compound, symmetry, system, theory, remark, result
Pt2ScSi, "Cmcm, No. 63", -, r2SCAN meta-GGA, -, reflectance at a wavelength of 450 nm 53 %; reflectance at a wavelength of 550 nm 50 %; reflectance at a wavelength of 633 nm 47 %; reflectance at a wavelength of 650 nm 46 %
K2MoO2S2, "C2/c, No. 15", -, HSE06 hybrid DFT, -, calculated minimum vertical gap between the valence and conduction bands 3.06 eV; calculated SOC-corrected band gap 2.79 eV
Si0.42Al0.34Mg0.24Ox glass, -, -, r2SCAN+rVV10, a learned potential made the glass; this method failed its lab check; its conductivities tend to be low, AF thermal conductivity at 100 K 0.496 W m-1 K-1; AF thermal conductivity at 150 K 0.725 W m-1 K-1; AF thermal conductivity at 200 K 0.886 W m-1 K-1; AF thermal conductivity at 250 K 1.00 W m-1 K-1; AF thermal conductivity at 400 K 1.20 W m-1 K-1; AF thermal conductivity at 500 K 1.26 W m-1 K-1
Cl5GaH2, "P1, No. 1", -, HSE06+D3, -, electron band mass 0.77 m0
Au4La3Rh2, "C2/m, No. 12", -, r2SCAN meta-GGA, -, La 5d projected DOS at the Fermi level (states/eV per La atom) 0.56; La 4f projected DOS at the Fermi level (states/eV per La atom) 0.075; Rh 4d projected DOS at the Fermi level (states/eV per Rh atom) 0.35; Au 5d projected DOS at the Fermi level (states/eV per Au atom) 0.058
"As–Te–Se glass (13 at.% As, 39 at.% Te and 48 at.% Se)", -, -, r2SCAN+rVV10, a learned potential made the glass, volumetric mass density 5.03 g/cm^3
CuZnF4, C2/c, at 300 K, r2SCAN meta-GGA, -, third-order anharmonic force in classically sampled thermal configurations as a percent of the harmonic force 21; percent 4-phonon contribution to τ⁻¹ of heat-carrying phonons 15; percentage of κ_lat carried by phonon coherences 18
TaFe4Co, F-43m, -, r2SCAN meta-GGA, -, plasma energy ħω_p 3.11 eV; Fermi velocity vF (rms) 2.00 ×10⁵ m/s; figure of merit ρ0λ 13.7 ×10⁻¹⁶ Ω m²; current spin polarisation P 48 %
As4CdGe2Zn, "I-4, No. 82", -, r2SCAN meta-GGA, -, energy spacing of the two uppermost valence bands 0.00 eV
Y5P4O, I4, -, r2SCAN meta-GGA, -, plasma energy ħω_p 3.13 eV; Fermi velocity vF (rms) 6.60 ×10⁵ m/s; figure of merit ρ0λ 33.9 ×10⁻¹⁶ Ω m²; plasma frequency along the direction where it is lowest 2.88 eV; largest intraband plasma frequency 3.57 eV; product of resistivity and electron mean free path along the most favourable axis 26.7 ×10⁻¹⁶ Ω m²
silicon-oxygen glass (33.3 at.% Si and 66.7 at.% O), -, Be substitutional on Si, HSE06 hybrid DFT, this method missed its lab check; a learned potential made the glass; HSE06 spreads holes too much in silica, "σ of the vertical level E − EV over sites, q = -1 → 0 0.09 eV; σ of the vertical level E − EV over sites, q = -1 → -2 0.24 eV; σ of the vertical level E − EV over sites, q = -2 → -1 0.06 eV"
AsHfPSc, "R3m, No. 160", -, r2SCAN+rVV10, -, crystal density 7.22 g/cm^3; E_compound − E_competing phases 38 meV per atom; cohesive energy (E_coh) 5.87 eV/atom; total density of states (TDOS) at EF 0.37 per eV per atom
IKO3, "R3, No. 146", -, r2SCAN meta-GGA, -, average Bader volume of K 20.2 Å3; average Bader volume of I 16.0 Å3; average Bader volume of O 17.6 Å3
SrH2(011) [Pnma]/ZnTe(110) [F-43m] heterointerface, -, -, r2SCAN+rVV10 with HSE06 band edges, -, VBO (SrH2 relative to ZnTe) -1.24 eV; CBO (SrH2 relative to ZnTe) 0.933 eV
C16H16Np, "P21/c, No. 14", -, r2SCAN+rVV10, -, absolute difference between majority- and minority-spin VBM energies 0.10 eV; conduction band edge splitting ΔEc between spin channels 0.60 eV
BaIrO6Si, "P312, No. 149", -, SevenNet-l3i5 (machine-learned potential), -, "C44 36.45 GPa; Poisson's ratio (Hill) 0.320; speed of sound (longitudinal, polycrystalline) 5.173 km/s; transverse elastic wave velocity in the polycrystal 2.661 km/s; Debye temperature from elastic wave velocities 366.6 K"
YMg4, I4/m, -, r2SCAN meta-GGA, -, N(EF) 0.54 per eV per atom
As2BeRb4, "R-3m, No. 166", -, r2SCAN+rVV10, -, hull distance 0.0 meV per atom; cohesive energy (E_coh) 2.44 eV/atom; crystal density 3.16 g/cm^3
Na4SnO3, Cc, -, r2SCAN meta-GGA, -, hull distance 0.0 meV per atom; cohesive energy (E_coh) 3.55 eV/atom; crystal density 3.25 g/cm^3; ΔHf (incl. SOC) -1.536 eV/atom
HfSn6Ti6, "P6/mmm, No. 191", -, r2SCAN meta-GGA, -, magnitude of the Ti spin magnetic moment with spin-orbit coupling 0.71 μ_B
GaNd3, "Pm-3m, No. 221", -, r2SCAN meta-GGA, -, ħω_max 19 meV
NiSi(BO3)2, R-3, at 300 K, r2SCAN+U, -, a-axis lattice thermal conductivity 26 W m-1 K-1; lattice thermal conductivity κl in the b direction 26 W m-1 K-1; lattice thermal conductivity κl in the c direction 19 W m-1 K-1
GaHfPd4Zn2, "P4/mmm, No. 123", -, r2SCAN meta-GGA, -, position of the reflectivity dip 580 nm; minimum reflectance of the dip 39 %
ordered Ga0.125Al0.875As, "P3m1, No. 156", -, PET-OMAD-S (machine-learned potential), -, lattice thermal conductivity (κxx + κyy + κzz)/3 at 300 K 33.79 W m-1 K-1; phonon thermal conductivity κph in the plane normal to c at 300 K 38.17 W m-1 K-1; c-axis κ_lat at 300 K 25.01 W m-1 K-1; directionally averaged lattice thermal conductivity at 300 K without isotope scattering 33.92 W m-1 K-1